crystal & symmetry & method & shifted height of the branch point above the conduction-band bottom [eV] \\
\hline
CdIn3GeN5 & C2221 & derived from HSE06 and from an estimate of the branch point (r2SCAN) & 0.78 \\